Calculated properties

Compound; Symmetry; Functional; Remark; Result
SrPbCrNbO6; F-43m; PBEsol; another spin order may be lower; net moment per formula unit 3.0 μB
Ti8C3N4; C2/m; r2SCAN; -; total spin moment 0.00 μB/formula unit